{"formula": "EuBiW2O9", "sg": "Pnma, #62", "xc": "HSE06", "net magnetic moment [μB per formula unit]": 6.00}
{"formula": "rock-salt ThC", "sg": "Fm-3m, #225", "xc": "r2SCAN", "net magnetic moment [μB per formula unit]": 0.00}
{"formula": "NiCoS4", "sg": "P21/c", "xc": "PBE", "net magnetic moment [μB per formula unit]": 0.00}
{"formula": "Ni3Ge2", "sg": "R-3m, #166", "xc": "r2SCAN", "net magnetic moment [μB per formula unit]": 0.00}
{"formula": "RbTlCdSe3", "sg": "Cmcm, #63", "xc": "r2SCAN+rVV10", "net magnetic moment [μB per formula unit]": 0.00}
{"formula": "MoGe3P5", "sg": "P4/nmm", "xc": "r2SCAN+rVV10", "net magnetic moment [μB per formula unit]": 0.00}
{"formula": "La3CuSiSe7", "sg": "P6_3, #173", "xc": "r2SCAN+rVV10", "net magnetic moment [μB per formula unit]": 0.00}
{"formula": "Al2WO6", "sg": "P321, #150", "xc": "r2SCAN", "net magnetic moment [μB per formula unit]": 0.00}
{"formula": "GdPdTe", "sg": "F-43m, #216", "xc": "PBE", "net magnetic moment [μB per formula unit]": 0.00}
{"formula": "EuMgPb", "sg": "Pnma, #62", "xc": "r2SCAN", "net magnetic moment [μB per formula unit]": 7.0}
{"formula": "MnCuSb2", "sg": "Amm2", "xc": "r2SCAN", "net magnetic moment [μB per formula unit]": 3.70}
{"formula": "Pb9Mn3O16", "sg": "P-4n2", "xc": "r2SCAN+U", "net magnetic moment [μB per formula unit]": 0.00}